Calculated properties

compound & space group & theory & electronic band gap at the r2SCAN level without SOC [eV] \\
\hline
LiPdO2 & P-1 & r2SCAN meta-GGA & 0.27 \\
monoclinic Rb$_2$Bi$_2$(SeO$_3$)$_3$F$_2$ & Cm, #8 & r2SCAN meta-GGA & 3.79 \\
Pb4LuSb3O13 & R3m, #160 & r2SCAN meta-GGA & 1.80 \\
Ba2ZnSbP & P21/m & r2SCAN meta-GGA & 0.66 \\